DFT results

HSE06 gives the boron–fluorine complex (B_{Ga}–F_{i}) in wurtzite GaN (remark: B_Ga–F_i can rearrange into a lower defect; F_i can rearrange into a lower defect) a binding energy (positive if they attract) (Fermi level at mid-gap) of 0.35 eV, a binding energy (positive if they attract) (Fermi level at the conduction band's bottom) of 0.12 eV and a binding energy (positive if they attract) (between neutral defects) of 1.27 eV.
r²SCAN gives the germanium–vacancy complex (GeZr–VO) in monoclinic ZrO2 (P21/c, no. 14) a binding energy (positive if they attract) (Ge_Zr(0) + v_O(+2) → Ge_Zr–v_O(+2)) of 0.75 eV, a binding energy (positive if they attract) (Ge_Zr(-2) + v_O(+2) → Ge_Zr–v_O(0)) of 2.18 eV, a binding energy (positive if they attract) (Ge_Zr(-2) + v_O(+1) → Ge_Zr–v_O(-1)) of 1.69 eV and a binding energy (positive if they attract) (Ge_Zr(-2) + v_O(0) → Ge_Zr–v_O(-2)) of 1.16 eV.
HSE06 predicts that the yttrium–zirconium complex (YHf–ZrHf) in monoclinic HfO2 (remark: the host may rearrange around Y_Hf(+1)) has a binding energy (positive if they attract) (Fermi level at the host's own trapped hole's level) of -0.02 eV.
HSE06 gives N on O's site next to S on O's site in beta-Ga2O3 (C2/m) (remark: N_O–S_O(+5) may not be converged; the host may rearrange around N_O–S_O(+5); S_O(+4) may not be converged; the host may rearrange around S_O(+4)) a binding energy (positive if they attract) (N_O(+1) + S_O(+4) → N_O–S_O(+5)) of 0.85 eV.